Simulation summary

Formula, Symmetry, Functional, Remark, Result
AgMgAuGeTe4, I-4, r2SCAN, -, total spin moment 0.00 μB/formula unit
AgCo2O4, R-3m, r²SCAN+U, -, total magnetic moment per formula unit 0.00 μB
W2Co5Mo, Cmmm, PBEsol, another spin order may be lower, net magnetic moment 1.50 μB/formula unit
FeNiAs, P4/nmm, r2SCAN, -, total magnetic moment 2.68 μB per formula unit
Ti2FePdCu2Al2, P-4m2, r2SCAN, -, magnetic moment 0.00 μB/formula unit
Na2LiCe3S6, C2/m, HSE03, -, magnetic moment 3.0 μB/formula unit
RhFe7, Fm-3m, r²SCAN+rVV10, another spin order may be lower, net moment m per formula unit 21.03 Bohr magnetons
LuOF, P21/c, r2SCAN, -, net moment 0.00 μB/formula unit
Hf2VS6, R-3, PBEsol+SOC, another spin order may be lower, net magnetic moment 1.00 μB per formula unit
MnCoPtPd, Pmmm, LDA, another spin order may be lower, total magnetic moment 4.62 μB per formula unit
Ba5W4O15, P-3m1, r²SCAN+rVV10, the magnetic order is undecided, total spin moment 0.2 μB/formula unit
Tl3BiPu3Se8, R-3m, r²SCAN+rVV10, -, magnetic moment per formula unit 0.00 μB
CeReC2, Pnma, r2SCAN, -, net magnetic moment 0.00 μB per formula unit
SrYNiCoO5, P4mm, r2SCAN, -, net moment m per formula unit 0.00 Bohr magnetons
Zn2TiO4, P4322, r²SCAN+rVV10, -, total magnetic moment per formula unit 0.00 μB
FePd4In5, P4/mmm, LDA, another spin order may be lower, total magnetic moment 1.72 μB/formula unit
CaNb2O6, P21/c, r2SCAN, -, net magnetic moment 0.00 μB per formula unit
TiMo4Co3, R-3m, r2SCAN, -, total magnetic moment 6.30 μB per formula unit
Cr3PdP4, Pm, r2SCAN, -, total spin moment 2.95 μB/formula unit
YbMnSb2, P4/nmm, r2SCAN, -, total magnetic moment per formula unit 0.00 μB
Li4Mg2GeSi3Te4S8, P1, r²SCANh, -, magnetic moment per formula unit 0.00 μB
MnSn2, I4/mmm, LDA, not the ground state, magnetic moment per formula unit 3.16 μB
KTa(BO3)2, Pa-3, r2SCAN, -, magnetic moment per formula unit 0.00 μB
K2Pd3IrTe4, P-4m2, r2SCAN, -, net moment m per formula unit 0.00 Bohr magnetons
MnIr3Al2, P-3m1, r²SCAN+SOC, other calculations of this phase find no net moment, magnetic moment 4.23 μB per formula unit
Ba4GeO6, R-3c, r2SCAN, -, total spin moment 0.00 μB per formula unit
Nb2CoNiSn2, P-4m2, r2SCAN, -, net magnetic moment 0.00 μB per formula unit
CuGeAs, P213, PBE, -, total magnetic moment 0.00 μB per formula unit
CoPdNi4, Cmmm, BLYP, another spin order may be lower, total spin moment 4.56 μB per formula unit
PbSiF6, P42/mcm, r²SCAN+rVV10, -, magnetic moment 0.00 μB/formula unit
K2Se2O7, C2, r2SCAN, -, magnetic moment 0.00 μB/formula unit
Li2Ni2PdO6, C2/m, r²SCAN+U, -, net magnetic moment 0.00 μB/formula unit